- Cmcm LaRh(010) on Cmce Ba5Sb4(100): r²SCAN+rVV10 shortest film–substrate distance 2.76 Å, dipole potential step across the interface -1.37 eV